Calculated properties

cadmium aluminum bismuth sulfide CdAlBiS in R3m, #160 | DFT-PBEsol | softest optical mode frequency at q = 0 (negative if unstable) 37.10 cm-1 | direction-averaged CLTE at room temperature 6.968 ppm/°C | Grüneisen parameter at room temperature 0.736 | Cp (300 K) 93.00 J/(mol K) | S_298.15 151.44 J/(mol K)